Simulation summary

Q: What does HSE06 with spin-orbit coupling where it matters, at 300 K give for Cd5SeS4 (space group I-4) (carriers: holes)?
A: The HSE06 hole DOS mass is 1.25 m₀.